Te6Y5 [C2/m, #12] was studied in r2SCAN+rVV10, where its intensity reflection coefficient at 450 nm equals 24 %, its intensity reflection coefficient at 550 nm equals 20 %, its intensity reflection coefficient at 633 nm equals 12 % and its intensity reflection coefficient at 650 nm equals 10 %.

Mo24N13 [Pm] was studied in r²SCAN, where its magnetization M equals 0.00 μB/atom.

AsCsCu [C2/m, #12] ((100) plane strained biaxially by -1%) was studied in r²SCAN, where its density of states within about 0.2 eV of the Fermi energy equals 0.618 states/eV per atom.

Within r²SCAN, Ca2Pd9Sc [P4/mmm, #123] is found to have a product of resistivity and electron mean free path along the least favourable axis of 15.0 ×10⁻¹⁶ Ω m².

Within r2SCAN+rVV10, KMgSb [P4/nmm, #129] (600 K) is found to have a lattice thermal conductivity along the a axis within a single 100 nm grain of 2.0 W/m-K, an intragranular κ_lat along the b axis (grain size 100 nm) of 2.0 W/m-K and a phonon thermal conductivity in the c direction inside one 100 nm grain of 0.72 W/m-K.

Electrons in Cu3Mg2SbO6 [R-3c] was studied in HSE06 + SOC, where its Seebeck coefficient at room temperature and a carrier concentration of 1e+18 cm⁻³ equals -431 μV K⁻¹, its Seebeck coefficient at room temperature and a carrier concentration of 1e+19 cm⁻³ equals -238 μV K⁻¹ and its Seebeck coefficient at room temperature and a carrier concentration of 1e+20 cm⁻³ equals -84 μV K⁻¹.

CoCr4MnS8 [F-43m, #216] was studied in r²SCAN, where its energy above the ground-state hull equals 1 meV per atom, its cohesive energy per atom equals 4.28 eV/atom and its calculated density equals 3.83 g cm⁻³.

Within r2SCAN+U, KCuCrF6 [Pnma] is found to have an energy above the ground-state hull of 0.0 meV per atom and a calculated density of 3.69 g cm⁻³.

Within PET-MAD-S 1.6 (machine-learned potential), CuAg3Si2Se6 [P1] (at 1.5 GPa) is found to have a lowest optical-branch frequency at the BZ center (negative for an imaginary mode) of 23.64 1/cm.

the Cs3O3Sb(1 0 0) surface [P213, #198] (terminated by O over Cs, SbO and O) was studied in r2SCAN+rVV10, where its surface energy σ equals 0.48 J/m2.

Within r2SCAN+rVV10, Sr4SbSe2 [Cmcm] is found to have an energy above the ground-state hull of 71 meV per atom, a cohesive energy per atom of 4.04 eV/atom, a calculated density of 4.31 g cm⁻³ and a heat of formation with spin-orbit effects included of -1.759 eV/atom.

Within r2SCAN+rVV10, Cs3N3Os [P63/m, #176] is found to have an energy above the ground-state hull of 0.0 meV per atom, a cohesive energy per atom of 3.91 eV/atom, a calculated density of 5.14 g cm⁻³ and a heat of formation with spin-orbit effects included of -0.296 eV/atom.

Within r²SCAN, AgGe3La2Zn4 [P-4m2, #115] is found to have a ⟨q_Bader⟩(La) of 1.50 e, a ⟨q_Bader⟩(Ag) of -0.60 e, a ⟨q_Bader⟩(Zn) of 0.03 e and a ⟨q_Bader⟩(Ge) of -0.85 e.

S2Se3Sn6Te [C2/m, #12] was studied in r2SCAN+rVV10, where its incompressibility equals 40 GPa.

Within r2SCAN+rVV10 with HSE06 band edges, C(O) in O3Sn2 [R-3, #148] (optimal growth conditions for forming the defect) is found to have a formation energy at the VBM for charge state -1 of 5.36 eV and a formation energy at the VBM for charge state -2 of 7.04 eV.

Within r2SCAN+rVV10, dimolybdenum carbide (010)/YNi2 (110) is found to have a work per unit area to separate the interface into two free surfaces of 4.27 J/m2, a shortest distance across the interface of 1.85 angstrom and a work function of Mo2C minus that of YNi2 of 0.15 eV.